{"compound": "monoclinic aluminium niobate", "system": "(010)-oriented surface", "method": "r²SCAN", "surface energy [J/m²]": 1.05}
{"compound": "α-tellurium dioxide", "space_group": "P4_12_12", "system": "(100)-oriented surface", "method": "r²SCAN", "surface energy [J/m²]": 0.46}
{"compound": "silicon-III", "system": "(211)-oriented surface, terminated by half a plane of Si over Si", "experiment": "Si (Fd-3m): surface energy = 1.23 J/m² ({111} implied)", "method": "r²SCAN", "surface energy [J/m²]": 1.13}
{"compound": "hexagonal Y3CuGeS7", "space_group": "P6_3", "system": "(10-12)-oriented surface", "method": "r²SCAN", "surface energy [J/m²]": 0.75}
{"compound": "Ba2MgGe2O7", "space_group": "P-421m", "system": "(201) surface", "method": "r²SCAN+rVV10", "surface energy [J/m²]": 1.14}
{"compound": "tetragonal Cd2GeS4", "space_group": "I-42m", "system": "(301)-oriented surface", "method": "r²SCAN", "surface energy [J/m²]": 0.37}
{"compound": "cubic ZrO2", "space_group": "Fm-3m", "system": "(211) surface", "experiment": "ZrO2 (monoclinic, P21/c): mean surface energy = 3.4 J/m² (surface enthalpy, anhydrous surface, averaged over facets, calorimetry on nanoparticles)", "method": "r²SCAN", "surface energy [J/m²]": 1.41}
{"compound": "orthorhombic RbCu2VS4", "space_group": "Ama2", "system": "(010)-oriented surface", "method": "r²SCAN", "surface energy [J/m²]": 0.15}